Compound & Space group & System & Theory & Remark & Result & experimental value \\
\hline
PtP$_{2}$S$_{6}$ & C2, monoclinic & interstitial H (H$_{\mathrm{i}}$) & HSE06 & - & (+/0) charge transition level above the VBM 1.41 eV; (+/0) charge transition level below the CBM 0.50 eV; (0/−) charge transition level above the VBM 1.67 eV; (0/−) charge transition level below the CBM 0.24 eV & - \\
Nd4Ni3MnO12 & P-1 & - & r2SCAN+U & - & G 83 GPa; Young modulus 214 GPa & - \\
Mn7SbO8(AsO4) & Imma & - & r2SCAN+U & - & absolute value of the nuclear quadrupole coupling constant of arsenic 11.3 MHz; highest zero-field quadrupole resonance frequency of the As nuclei 5.72 MHz & - \\
TaFeSe$_{4}$ & P2/m, monoclinic & - & r2SCAN+rVV10 & - & out-of-plane distance between a layer's outermost nuclei 3.13 Å; centre-to-centre layer separation in the crystal 6.03 Å; nearest atom-pair distance across the interlayer gap 3.57 Å & - \\
(010)-oriented PtCa$_{2}$O$_{4}$ surface & Pbam, orthorhombic & top layer O, then Pt, from the bulk band edges & HSE06 & - & surface EA 3.96 eV & - \\
Os$_{4}$Cu$_{3}$O$_{12}$ & Im$\bar{3}$, cubic & - & r2SCAN, under hydrostatic pressure & - & B (hydrostatic compression) 250 GPa & - \\
(101)-oriented chalcopyrite copper aluminum disulfide surface & I$\bar{4}$2d, tetragonal & - & r²SCAN & - & E$_{surf}$ 0.63 J/m^2 & - \\
ZnAu$_{11}$Ba & C2/m, monoclinic & - & r²SCAN & - & free-carrier plasma frequency 4.91 eV; Fermi velocity v$_{F}$ (rms) 7.97 ×10⁵ m/s; product of resistivity and mean free path 17.1 ×10⁻¹⁶ Ω m²; minimum unscreened plasma frequency 4.47 eV; ħω_p (max) 5.23 eV; best-axis ρλ 15.4 ×10⁻¹⁶ Ω m² & - \\
V$_{2}$TiO$_{7}$ & Pa$\bar{3}$, cubic & In substituting for Ti (In$_{\mathrm{Ti}}$) & r2SCAN, against HSE06's band edges & - & donor transition level below the conduction band minimum 2.60 eV; acceptor CTL w.r.t. VBM 0.83 eV; deepest defect transition level, from the nearer of the VBM and CBM 0.83 eV; defect emission peak energy 1.95 eV; classical carrier capture barrier ΔE$_{b}$ 1.12 eV & - \\
CaSrO$_{4}$ & C2, monoclinic & - & WC & - & electron effective mass 1.18 m_e & - \\
IrFe$_{3}$ & P4/mmm, tetragonal & - & r²SCAN & - & volume-normalized absorption cross section of a small nanosphere in water (400–700 nm) 13 μm²/μm³; volume-normalized absorption cross section of a small nanosphere in water (700–1350 nm) 5.3 μm²/μm³ & - \\
Sr2YPt4Sn3 & P-4m2 & - & r²SCAN & - & Y 4d orbital occupancy per atom 2.1; centre of gravity of the occupied Y 4d states with respect to the Fermi energy -2.76 eV; Pt 5d orbital occupancy per atom 9.2; centre of gravity of the occupied Pt 5d states with respect to the Fermi energy -3.36 eV; Sn 5s orbital occupancy per atom 1.5; centre of gravity of the occupied Sn 5s states with respect to the Fermi energy -7.87 eV & - \\
KPb2OsO6 & P21/c & - & r²SCAN & - & local magnetic moment on Os 0.47 μ_B & - \\
rhodium phosphate (RhPO$_{4}$) & Imma, orthorhombic & (310) surface & r²SCAN & may be polar & E$_{surf}$ 1.16 J/m^2 & - \\
AlCu$_{3}$ & Pmmn, orthorhombic & - & SevenNet-0 (machine-learned potential) & - & ΔE$_{f}$ -0.20 eV/atom & AlCu3 (phase not stated): formation enthalpy = -16.8 kcal/mol (298 K) \\
LiH$_{3}$N$_{3}$C$_{3}$Se$_{3}$Cl & R3m, rhombohedral & at 2 GPa & rev-vdW-DF2 & - & theoretical direct band gap 1.158 eV & - \\
KFe(SO4)2 & C2/m & - & GW (G0W0@r2SCAN) & - & theoretical lowest direct bandgap 4.36 eV; theoretical band gap with SOC 4.28 eV; quasiparticle renormalization factor Z at the VBM 0.72; quasi-particle pole strength at the conduction band bottom 0.63 & - \\
film of BaPd(010) on TaRu(101) & - & - & r2SCAN+rVV10 & - & ideal work of separation 2.03 J/m^2; closest atomic contact across the interface 2.65 Å; contact potential difference -2.43 eV & - \\
BaSnO$_{3}$(100) with a Cu$_{2}$CdSnTe$_{4}$(001) overlayer & - & - & r2SCAN+rVV10 with HSE06 band edges & - & valence band offset of Cu$_{2}$CdSnTe$_{4}$ with respect to BaSnO$_{3}$ 2.48 eV; conduction band offset of Cu$_{2}$CdSnTe$_{4}$ with respect to BaSnO$_{3}$ 0.405 eV & - \\
InZrPd$_{2}$ & Fm$\bar{3}$m, cubic & - & r²SCAN & - & Pd root mean square displacement (1D RMSD) at 0 K 0.047 Å; Zr root mean square displacement (1D RMSD) at 0 K 0.039 Å; In root mean square displacement (1D RMSD) at 0 K 0.039 Å & - \\
lithium tartrate (C$_{4}$H$_{4}$Li$_{2}$O$_{6}$) & C222$_{1}$, orthorhombic & - & r2SCAN+rVV10 & - & stiffness coefficient c$_{11}$ 87.4 GPa; stiffness coefficient c$_{12}$ 38.5 GPa; stiffness coefficient c$_{13}$ 26.9 GPa; stiffness coefficient c$_{22}$ 53.4 GPa; stiffness coefficient c$_{23}$ 18.4 GPa; stiffness coefficient c$_{33}$ 34.8 GPa & - \\
CuVTi & P4/nmm, tetragonal & - & r²SCAN & - & largest local spin moment inside an integration sphere 1.11 μ_B & - \\
rubidium hexafluorotitanate (Rb$_{2}$TiF$_{6}$) & P6$_{3}$mc, hexagonal & - & r²SCAN & - & mean atomic volume 16.6 Å3/atom & - \\
ReLi$_{5}$N$_{4}$ & Pmmn, orthorhombic & - & r²SCAN & - & hull distance 0.0 meV per atom; cohesion energy 4.25 eV/atom; D$_{calc}$ 4.28 g cm⁻³; formation energy per atom including spin-orbit coupling -0.788 eV/atom & - \\